GeHfRh [Pnma] by r²SCAN -> bare intraband plasma frequency ħω_p 3.03 eV, lowest principal unscreened plasma frequency 2.66 eV, lowest plasmon energy 20.32 eV, solar absorptance at zero transmittance 49 %, visible transmittance T_vis at a film thickness of 10 nm 25 %, width of the photon-energy range with hyperbolic dispersion 0.00 eV
Ga₄InLa₂Pd₃ [P4̄m2] by r²SCAN -> bare intraband plasma frequency ħω_p 4.13 eV, lowest principal unscreened plasma frequency 2.66 eV, lowest plasmon energy 12.77 eV, −ε1/ε2 at 633 nm 0.29, solar absorptance at zero transmittance 39 %, visible transmittance T_vis at a film thickness of 10 nm 31 %
ML MoSe₂ in contact with Zn (0001) by r2SCAN+rVV10 with HSE06 band edges (remark: this method failed a lab check: a barrier's change between two contacts, against spectra) -> Schottky barrier to the conduction band 0.610 eV, Schottky barrier to the valence band 1.19 eV
Mg₄Pd₃ [R3̄] by r²SCAN -> enthalpy of formation -0.6 eV atom⁻¹
AlMgPt₆ [P4/mmm] by MS2 -> enthalpy of formation -0.7 eV atom⁻¹
Be₂Cd₃Se₄Te [Imm2] by evGW0@PBEsol -> theoretical bandgap 1.6 eV
K₂O₄Zn₃ [C2/c] by r²SCAN -> electron density-of-states effective mass 0.33 m0, NC (300 K) 4.7e+18 cm^-3, gap to the next-higher conduction band 3.02 eV, effective hole mass 2.7 m0, hole DOS effective mass 4.3 m0, valence band effective density of states Nv at 300 K 2.2e+20 cm^-3
LaO₁₂Sc₄Y₃ [Pm], hole carriers by r2SCAN + spin-orbit coupling -> Seebeck coefficient α for a doping density of 1e+18/cm³ at 900 K 824 uV/K, Seebeck coefficient α for a doping density of 1e+19/cm³ at 900 K 626 uV/K, Seebeck coefficient α for a doping density of 1e+20/cm³ at 900 K 428 uV/K, Seebeck coefficient α for a doping density of 1e+21/cm³ at 900 K 236 uV/K
Bi (0001) (R3̄m) with a Pt₂Si (101) (I4/mmm) overlayer by r2SCAN+rVV10 -> work of separation (WoS) 1.34 J/m², shortest interatomic distance across the interface 2.71 Å, Φ(Pt₂Si) − Φ(Bi) 0.70 eV
Al₂F₂O₈P₂Sr [P2₁2₁2₁] by r²SCAN -> shear modulus of elasticity 68.4 GPa, tensile modulus 171 GPa, Poisson's ratio σ 0.25, mass per unit volume 3.58 g/cm³, bulk modulus under hydrostatic loading 116 GPa, universal elastic anisotropy (AU) 0.39 [experiment: Al2F2O8P2Sr (orthorhombic): density 3.59 g/cm³ (calculated from X-ray cell)]
Ga₂Li₂Se₃Te [C2] by PBEsol -> directionally averaged hole effective mass (harmonic mean) 0.401 m0, shear modulus (VRH average) 15.87 GPa, VRH Young's modulus 41.50 GPa, Poisson's ratio νH in the Hill approximation 0.307, polycrystalline longitudinal sound velocity 3.605 km s⁻¹
GaS₈Zr₄ [R3̄m] by r2SCAN+rVV10 -> average Bader charge of Ga 0.86 e, average Bader charge of Zr 2.09 e, average Bader charge of S -1.15 e
SbSiTe₃ [R3̄], N_Te, at the defect's most favorable μ limit by r2SCAN+rVV10 with HSE06 band edges -> formation energy at the VBM for charge state 0 3.20 eV, formation energy at the VBM for charge state -1 3.22 eV
NaSbSeTe [R3m] by r2SCAN+rVV10 -> minimum Sb–Se interatomic distance 2.93 Å, minimum Na–Se interatomic distance 2.98 Å, minimum Sb–Te interatomic distance 3.04 Å
AlGaIn₂SeTe₃ [Cm] by HSE06 -> mean interatomic distance between selenium and its 2 nearest neighbouring atoms 2.423 Å, mean interatomic distance between tellurium and its 2 nearest neighbouring atoms 2.634 Å
N₂PtSr₂ [I4/mmm] by r²SCAN -> vibrational free energy at 50 K 44 meV atom⁻¹, vibrational free energy at 100 K 40 meV atom⁻¹, vibrational free energy at 200 K 23 meV atom⁻¹, vibrational free energy at 298 K -4 meV atom⁻¹, vibrational free energy at 600 K -126 meV atom⁻¹, vibrational free energy at 1000 K -346 meV atom⁻¹
CePt [Cmcm] by PBEsol -> maximum first-shell bond length around platinum 3.152 Å
BiGdO₄ [P2₁/c] by r2SCAN and HSE06 -> wavenumber of the highest-lying longitudinal polar phonon 668 cm^-1
AuSY₂ [Cmcm] by r²SCAN -> elastic constant C11 134 GPa, elastic constant C12 43.8 GPa, elastic constant C13 86.5 GPa, elastic constant C22 182 GPa, elastic constant C23 66.0 GPa, elastic constant C33 130 GPa
BaN₆ [P2₁/m] by r²SCAN -> vibrational free energy at 50 K 102 meV atom⁻¹, vibrational free energy at 100 K 99 meV atom⁻¹, vibrational free energy at 200 K 85 meV atom⁻¹, vibrational free energy at 298 K 64 meV atom⁻¹, vibrational free energy at 600 K -33 meV atom⁻¹, vibrational free energy at 1000 K -211 meV atom⁻¹
AuGaPd₂Sn [P3m1] by HSE06 (remark: doubtful: it includes the strain energy of another functional's geometry) -> enthalpy of formation -0.4 eV atom⁻¹
AlN (112̄0) (P6₃mc)/FeP₂ (010) (Pnnm) heterojunction by r2SCAN+rVV10 with HSE06 band edges -> valence-band edge of AlN above that of FeP₂ -1.64 eV, conduction-band edge of AlN above that of FeP₂ 2.39 eV
Ti4Ga3 [P6/mmm] by r²SCAN -> elastic constant C11 278 GPa, elastic constant C12 53.1 GPa, elastic constant C13 66.1 GPa, elastic constant C33 244 GPa, elastic constant C44 104 GPa
AlMo₂Sb₃ [P4̄m2] by optB88-vdW -> electronic density of states near the Fermi level (within about 0.2 eV) 0.718 states/eV per atom, spin polarization P close to the Fermi level 35.34 %, maximum site-projected spin moment 0.498 μ_B